First-principles data

hexagonal Ca5Al5Sn [P-6m2] / r²SCAN / CIE L*: 80 / redness (a*): -3 / b*: 2 / C*: 4
rhombohedral ScZrSb2 [R-3m] / r²SCAN+rVV10 / CIE L*: 71 / redness (a*): 3 / b*: -1 / C*: 3
monoclinic Ti2PdGe2 [C2/m] / r²SCAN / CIE L*: 76 / redness (a*): 1 / b*: 4 / C*: 4
Zr2Cu2SnSiAs2 [P-4m2] / r²SCAN / CIE L*: 76 / redness (a*): 0.00 / b*: 3 / C*: 3
CeNiB4 [I4/mmm] / r²SCAN / CIE L*: 75 / redness (a*): 4 / b*: 3 / C*: 5
rhombohedral La6RhIrIn2 [R-3] / r²SCAN / CIE L*: 79 / redness (a*): 0.00 / b*: 6 / C*: 6
tetragonal Mn3Zn [P4/mmm] / r²SCAN / CIE L*: 72 / redness (a*): 2 / b*: 1 / C*: 2
hexagonal YCo2Ga3 [P6/mmm] / r²SCAN / CIE L*: 74 / redness (a*): 8 / b*: 6 / C*: 10
HoZrSb [I4/mmm] / r²SCAN+rVV10 / CIE L*: 71 / redness (a*): 1 / b*: -1 / C*: 1
Sc12Ni5In [Immm] / r²SCAN / CIE L*: 78 / redness (a*): -1 / b*: 5 / C*: 5
orthorhombic Ta5W [Cmmm] / r²SCAN / CIE L*: 72 / redness (a*): 2 / b*: -1 / C*: 2
tetragonal Ta2Pd9Zn [P4/mmm] / r²SCAN / CIE L*: 84 / redness (a*): -3 / b*: 3 / C*: 4
tetragonal NbVRh2 [P4/mmm] / r²SCAN / CIE L*: 82 / redness (a*): 1 / b*: -2 / C*: 2
monoclinic ZrNiSi [P2_1/m] / r²SCAN / CIE L*: 76 / redness (a*): 1 / b*: 2 / C*: 2
Y6AsTe3Se2 [C2/m] / r²SCAN+rVV10 / CIE L*: 59 / redness (a*): 13 / b*: 14 / C*: 19
orthorhombic In3Ga11 [Immm] / r²SCAN / CIE L*: 95 / redness (a*): 0.00 / b*: 0.00 / C*: 0.00
Ta2WMo [P4/mmm] / r²SCAN / CIE L*: 76 / redness (a*): 4 / b*: 1 / C*: 4
hexagonal CaCu3Ga2 [P6/mmm] / r²SCAN / CIE L*: 79 / redness (a*): 2 / b*: 0.00 / C*: 2
monoclinic V8C2N [C2/m] / r²SCAN / CIE L*: 80 / redness (a*): 0.00 / b*: 0.00 / C*: 0.00
Pd3ZnAl2 [P4/mmm] / r²SCAN / CIE L*: 83 / redness (a*): 5 / b*: 36 / C*: 37
tetragonal MgCu4 [I4/m] / r²SCAN / CIE L*: 87 / redness (a*): 4 / b*: 19 / C*: 20
tetragonal Ca2EuAsCl3 [P4/mmm] / r²SCAN+rVV10 / CIE L*: 49 / redness (a*): -2 / b*: 0.00 / C*: 2
CoPt3 [Cmmm] / r²SCAN / CIE L*: 87 / redness (a*): 0.00 / b*: 3 / C*: 4
orthorhombic DyPdAl [Pnma] / r²SCAN / CIE L*: 81 / redness (a*): 0.00 / b*: 4 / C*: 4
Ni8As [I4/mmm] / r²SCAN / CIE L*: 85 / redness (a*): -1 / b*: 4 / C*: 4
tetragonal Fe6Zn2C [P4/mmm] / r²SCAN / CIE L*: 78 / redness (a*): 4 / b*: 5 / C*: 6
rhombohedral Ca2PdZn16 [R3m] / r²SCAN / CIE L*: 85 / redness (a*): 1 / b*: 0.00 / C*: 1
orthorhombic AgSe2 [Pnnm] / r²SCAN / CIE L*: 49 / redness (a*): 0.00 / b*: -8 / C*: 8
rhombohedral Sc2Zn16In [R3m] / r²SCAN / CIE L*: 82 / redness (a*): 0.00 / b*: -5 / C*: 5
LaPd2ZnAl [I-4m2] / r²SCAN / CIE L*: 81 / redness (a*): 1 / b*: 12 / C*: 12
orthorhombic Ca2Rh4IrB4 [Fmmm] / r²SCAN / CIE L*: 76 / redness (a*): 3 / b*: 4 / C*: 5
orthorhombic K2SrZnBi2 [Pmc2_1] / r²SCAN+rVV10 / CIE L*: 71 / redness (a*): -1 / b*: 2 / C*: 2